r2SCAN gives intermetallic Ca₃Cu₂Al₃ in Pnma a calculated Eg of 0.00 eV.

rev-vdW-DF2 predicts that WVS4 in Cm (on the lattice of WMoS4) has a N(E) within ~0.2 eV of EF of 0.514 states/eV per atom.

r2SCAN+rVV10 gives intermetallic Zr₆CuSn₂ in P6̄2m an incompressibility of 116 GPa.

PBEsol gives Mg₂GeO₄ (magnesium orthogermanate) in Imma (+2% uniaxial deformation along [001]) a minimum optical phonon frequency ω_min at the Γ point (imaginary modes negative) of 149.5 cm^-1.